First-principles data

Compound & Space group & Functional & Remark & Result \\
\hline
Cr2TiGeSe6 & Fdd2 & r²SCAN & - & unit cell volume 1761 Å³; number of atoms in the cell 80; volume per atom 22.01 Å³ \\
MnFePd2 & Pmmm & MACE-MPA-0 (machine-learned potential) & not the ground state & unit cell volume (Z = 1) 58.14 Å³; volume per atom 14.54 Å³ \\
CsNaLiF3 & I4mm & GGA-PBEsol & - & unit cell volume (12 atoms) 184.5 Å³ \\
Ag4In4Te7Se & P1 & MACE-MPA-0 (machine-learned potential) & - & unit cell volume 550.3 Å³; number of atoms in the cell 16 \\